orthorhombic Ga2 Pd2 Pt1 Rh1 in Pmc21 by r²SCAN → cell volume (12 atoms) 173.4 Å³, volume per atom 14.45 Å³
rhombohedral Hg1 I4 Sr2 in R-3m by rVV10 → volume of the conventional unit cell (hexagonal axes) 938.2 Å³, number of atoms in the cell 21
cubic potassium hexabromoiridate(IV) by GGA-PBEsol → unit cell volume 1048 Å³, number of atoms in the cell 36
tetragonal Ag1 Cu1 V3 in I4mm by MS-B86bl → cell volume V (10 atoms) 137.0 Å³
monoclinic Ac1 Np1 Rb2 Te4 in P2/m by r2SCAN+rVV10 → unit cell volume 327.4 Å³, number of formula units Z 1
trigonal Hg3 Pb2 S6 Sn1 in P3m1 by DFT-LDA → unit-cell volume 261.9 Å³, number of formula units Z 1
monoclinic Au2 O5 Ru1 in C2/m by r²SCAN → unit-cell volume (16 atoms) 231.7 Å³
orthorhombic Sn1 Ta1 in Cmmm by r²SCAN → volume of the unit cell 276.4 Å³, number of formula units Z 6
triclinic As1 Nb1 O3 in P-1 by r2SCAN+rVV10 → conventional cell volume 1140 Å³, number of atoms in the cell 80, volume per atom 14.25 Å³
rhombohedral As2 Pb1 Te4 in R-3m by r2SCAN+rVV10 → cell volume (hexagonal axes, Z = 3) 631.5 Å³, volume per atom 30.07 Å³
tetragonal Co1 H4 Mg1 Na1 in I4mm by r²SCAN → unit cell volume 128.9 Å³, number of formula units Z 2
Cs2AuAsCl6 in Fm-3m by GGA-PBEsol → volume of the conventional unit cell 1085 Å³, number of atoms in the cell 40
FrYTe2 in P63/mmc by r²SCAN → volume of the unit cell (8 atoms) 325.1 Å³
triclinic Ag1 I3 O9 Pd1 in P-1 by SCAN → volume of the unit cell (28 atoms) 433.7 Å³, volume per atom 15.49 Å³
Pb4HgS5 in R-3m by MACE-MPA-0 (machine-learned potential) → volume of the conventional unit cell (hexagonal axes) 777.3 Å³, number of formula units Z 3, volume per atom 25.91 Å³
trigonal Al2 Hf1 Se5 in P3m1 by r2SCAN+rVV10 → unit cell volume 1902 Å³, number of atoms in the cell 80, volume per atom 23.78 Å³
orthorhombic Mg1 O3 Sn2 in Pmn21 by PET-OMAD-S (machine-learned potential) → conventional cell volume 224.1 Å³, number of formula units Z 2, volume per atom 18.67 Å³
LaO(OH) in P21/m by r²SCAN → volume of the unit cell 107.6 Å³, number of atoms in the cell 8
trigonal Au1 Tb1 Y2 Zn2 in P-3m1 by r²SCAN → volume of the unit cell (Z = 1) 137.0 Å³
rhombohedral Hf6 Mo2 Re6 W3 Zn1 in R-3m by r²SCAN → conventional cell volume (hexagonal axes, Z = 3) 938.5 Å³, volume per atom 17.38 Å³
Cu2AlGaO4 in Imm2 by r²SCAN → volume of the unit cell (32 atoms) 334.2 Å³
trigonal Bi1 H1 Sr1 Zn1 in P3m1 by r²SCAN → unit-cell volume 90.17 Å³, number of formula units Z 1, volume per atom 22.54 Å³
Ti6VGa5 in P2/m by r²SCAN → unit cell volume 187.6 Å³, number of formula units Z 1
monoclinic Hf1 S5 Se3 Sn2 Ti1 in Pm by r2SCAN+D3(BJ) → cell volume V (12 atoms) 279.9 Å³, volume per atom 23.33 Å³